Calculated properties

formula; symmetry; functional; estimated energy separation from the Ce³⁺ 5d state to the conduction band minimum [eV]
ZrGd2O5; P21/c; r2SCAN+U, at the ground state's structure; 0.31
AlLaSr2O5; C2; r2SCAN+U, at the ground state's structure; 0.69
CaLa5Si12ON21; P1; r2SCAN+U, at the ground state's structure; 0.71
AlLaBr6; Pnna; PBEsol, at the ground state's structure; 0.91